When ScPt₄Al (I4/mmm) is calculated with DFT (r2SCAN), the total spin moment is 0.00 μB/formula unit. We ran DFT (r2SCAN) on NbMo₂O₈ (Cm) and found that its total spin moment is 0.00 μB/formula unit. When Fe₂Mo (P6₃/mmc) is calculated with WC (remark: doubtful), the total spin moment is 1.20 μB/formula unit. We ran DFT (r2SCAN) on Y₄AlSe₃ (Pm3̄m) and found that its total spin moment is 0.00 μB/formula unit. We ran DFT (r2SCAN) on CuGaSi₂As₄ (Pc) and found that its total spin moment is 0.00 μB/formula unit. When YPtGe (I4₁md) is calculated with DFT (r2SCAN), the total spin moment is 0.00 μB/formula unit. We ran PBEsol+SOC on MnFePtNi (Imm2) and found that its total spin moment is 0.00 μB/formula unit. We ran r²SCAN+U on CrVO4 (C2/m) and found that its total spin moment is 0.00 μB/formula unit. When Chevrel phase LiMo₆Se₈ is calculated with DFT (r2SCAN), the total spin moment is 0.00 μB/formula unit. When CrGeSbO6 (P42nm) is calculated with r²SCAN+U, the total spin moment is 0.00 μB/formula unit. We ran DFT (r2SCAN) on Sc₂TeO₆ (P4₂/mnm) and found that its total spin moment is 0.00 μB/formula unit. We ran r²SCAN+rVV10 on FeBr₃ (R3̄) and found that its total spin moment is 0.00 μB/formula unit.